Simulation summary

cubic calcium indate (Fd-3m, cubic), Vac(O), at the allowed chemical potentials that minimize its formation energy
functional: r²SCAN with HSE06 band edges
remark: further charges may be stable
formation energy in the +2 charge state with the Fermi level at the valence band maximum: -3.10 eV
formation energy in the +1 charge state with the Fermi level at the valence band maximum: -1.00 eV
formation energy in the 0 charge state with the Fermi level at the valence band maximum: 1.65 eV